When IrMn2 (space group #63) is calculated with r2SCAN, the rigidity modulus is 102 GPa and the Young's modulus is 251 GPa.
When AlAgSc2 (space group #225) is calculated with r2SCAN, the rigidity modulus is 41.0 GPa, the Young's modulus is 106 GPa, the Poisson ratio (ν) is 0.29, the calculated density is 4.67 g cm⁻³, the incompressibility K is 85.1 GPa and the A^U is 1.8.
When MgPtAl (space group P-62m) is calculated with r2SCAN, the rigidity modulus is 38.0 GPa, the Young's modulus is 103 GPa, the Poisson ratio (ν) is 0.36, the calculated density is 8.14 g cm⁻³, the incompressibility K is 120 GPa and the A^U is 0.76.
When BiYTe (space group #129) is calculated with r2SCAN+rVV10, the rigidity modulus is 34.7 GPa, the Young's modulus is 88.0 GPa, the Poisson ratio (ν) is 0.27, the calculated density is 7.97 g cm⁻³, the incompressibility K is 62.8 GPa and the A^U is 1.0.